Calculated properties

Q: What does DFT-r2SCAN give for SnGeSi8 in Cm?
A: The unit cell volume is 432.5 Å³ and the number of atoms in the cell is 20.

Task: estimate the DFT-r2SCAN result for MgRu4Sn3 in No. 166.
Answer: unit cell volume (hexagonal axes) 383.0 Å³ and number of formula units Z 3